Computed values

formula, symmetry, case, method, remark, result
Ba₈IrPd₃, "C222, #21", -, r²SCAN, -, calculated Eg (with SOC) 0.00 eV
Ba₃Mn₂PtO₉, "R-3m, #166", -, r²SCAN, -, Néel temperature TN 98 K
Hf₆NiGa₂, "P-62m, #189", "-1.5% uniaxial strain along [0001], other dimensions held", GGA-PBEsol, -, average DOS within approximately ±0.2 eV of the Fermi level 1.004 states/eV per atom; tension-positive uniaxial stress -3.258 GPa
NaCuSe, "Cmme, #67", +2% biaxial strain in the (001) plane, DD-r2SCANH, -, calculated minimum direct band gap 3.907 eV; median energy of optical transitions 6.558 eV
cubic dysprosium oxide (110) with a tetragonal zirconium monosulfide (001) overlayer, -, -, r2SCAN+rVV10, -, smallest cross-interface atomic separation 2.09 Å; interfacial dipole shift 1.43 eV
MoWRh₄Cu₂, "Cmmm, #65", -, GGA-PBEsol, doubtful: it relaxed to a cell whose proportions differ from the given one's by over 8%, vL (polycrystal) 5.841 km s⁻¹; isotropic aggregate VS 3.008 km s⁻¹; θD from elastic constants 421.9 K
FeAl6Si2, P-62m, -, r²SCAN, -, ρ × λ (worst axis) 35.0 ×10⁻¹⁶ Ω m²
Zr2FePdSb2, I-42d, holes, r2SCAN + SOC, "The undoped crystal's own electrons and holes change the coefficient by 10 μV/K or more up to 10¹⁸ per cm³ at 600 K and up to 10¹⁹ at 900 K, and the second set's often at heavier doping and lower temperature too. Those values, of which some even have their sign reversed, hang on the gap, and on giving electrons and holes the same relaxation time. HSE06 gives these bands a gap of 1.12 eV", Seebeck coefficient at 600 K and a carrier concentration of 1e+18 cm⁻³ 767 uV/K; Seebeck coefficient at 600 K and a carrier concentration of 1e+19 cm⁻³ 595 uV/K; Seebeck coefficient at 600 K and a carrier concentration of 1e+20 cm⁻³ 397 uV/K; Seebeck coefficient at 600 K and a carrier concentration of 1e+21 cm⁻³ 205 uV/K
CuAgZn₅, "P4/mmm, #123", -, r²SCAN, -, interband part of Im ε(ω) at a photon energy of 0.5 eV 64; interband part of Im ε(ω) at a photon energy of 0.75 eV 23; interband part of Im ε(ω) at a photon energy of 1 eV 11; interband part of Im ε(ω) at a photon energy of 1.25 eV 5.4; interband part of Im ε(ω) at a photon energy of 1.5 eV 5.2; interband part of Im ε(ω) at a photon energy of 2 eV 6.6
PdIn, "C2/m, #12", -, r²SCAN, -, ρ 9.84 g/cm^3; decomposition energy (negative if stable) 3 meV per atom; atomisation energy per atom 3.82 eV atom⁻¹; Fermi-level density of states 0.34 per eV per atom
Mg4RhPdGe2, P-6m2, -, r²SCAN, -, Drude plasma energy ħΩ_p 4.77 eV; RMS Fermi velocity 9.46 ×10⁵ m/s; resistivity–mean free path product (ρλ) 20.7 ×10⁻¹⁶ Ω m²; plasma frequency along the direction where it is lowest 0.89 eV; maximum plasma frequency 5.81 eV; resistivity × MFP along the best axis 14.0 ×10⁻¹⁶ Ω m²
NH₄GdP₄O₁₂, "C2/c, #15", -, r2SCAN and HSE06, -, max. polar LO freq. 3381 1/cm
V₅Cu, "P2/m, #10", -, HSE12, -, atomic volume 12.9 A^3/atom
La2PtZn5, Cmcm, -, r²SCAN, -, σ_abs/V for a small spherical nanoparticle in water at λ = 400–700 nm 21 μm²/μm³; σ_abs/V for a small spherical nanoparticle in water at λ = 700–1350 nm 3.7 μm²/μm³
AgMn2PaO6, R3, -, r2SCAN+U, -, atomic volume 12.2 A^3/atom
C₄H₁₂F₃FeN₂O₄S, "P-1, #2", -, r2SCAN+rVV10, -, magnetic moment 0.00 μB/atom
Lu3Au3Sb4, I-43d, -, r²SCAN, -, 1D u_rms(Lu) at 298 K 0.099 Å; 1D u_rms(Au) at 298 K 0.097 Å; 1D u_rms(Sb) at 298 K 0.086 Å
CaY₅Se₆, "C2/m, #12", -, r²SCAN, -, interband part of Im ε(ω) at a photon energy of 0.5 eV 57; interband part of Im ε(ω) at a photon energy of 0.75 eV 11; interband part of Im ε(ω) at a photon energy of 1 eV 4.3; interband part of Im ε(ω) at a photon energy of 1.25 eV 2.5; interband part of Im ε(ω) at a photon energy of 1.5 eV 1.9; interband part of Im ε(ω) at a photon energy of 2 eV 1.3
glassy Ge₄₀S₃₇Si₂₃, -, -, r2SCAN+rVV10, a learned potential made the glass, mass density 3.30 g/cm^3
B6O, R-3m, -, r2SCAN+rVV10, -, elastic tensor component C33 485 GPa; elastic tensor component C44 187 GPa; elastic tensor component C66 244 GPa
YMgPt, "P-62m, #189", -, r²SCAN, -, formation energy -1.01 eV atom⁻¹
Na3NdSc2Te6, C2/m, "N on Te's site, site 8j at 0.25 0.18 0.27", HSE, 4f levels left out, transition level ε(0/-1) measured from the VBM 0.02 eV; transition level ε(0/-1) measured down from the CBM 1.49 eV
ZnZrO₃, "Pnma, #62", -, MACE-MPA-0 (machine-learned potential), without LO-TO splitting, ω_max(Γ) 692 1/cm
Cd₀.₉₃₈Sr₀.₀₆₂S, "P6₃mc, #186", random substitutional alloy, r2SCAN+rVV10, -, atomic volume 25.5 A^3/atom